DFT results

We ran r²SCAN on monoclinic CeU3Pu2N6 (C2/m, No. 12) and found that its Ce magnetic moment is -0.55 μB.
When cubic CaCrF6 (Fm-3m, No. 225) is calculated with r²SCAN+U, the Cr magnetic moment is 1.63 μB.